Formula & Space group & Functional & Remark & Formation energy [eV/atom] & lab value \\
\hline
SiS & Pnma & r²SCAN+D4 & - & -0.5 & - \\
Cu8Ge & I4/mmm & DFT (r2SCAN) & - & 0.0 & - \\
CsLuFeSe3 & P21/m & r²SCAN+rVV10 & - & -1.4 & - \\
Nb2VAu9 & P-3m1 & hybrid DFT (HSE06) & doubtful & 0.1 & - \\
CoP & Pnma & BEEF-vdW & - & -0.5 & formation enthalpy -34 kcal/mol (298 K) \\
Ga2AlB2Sb5 & Cm & MACE-MPA-0 (machine-learned potential) & - & 0.2 & - \\
BaTeWO6 & P3 & DFT (PBEsol) & - & -2.1 & - \\
Ba3Al2Te6 & C2/c & r²SCAN+rVV10 & - & -1.4 & - \\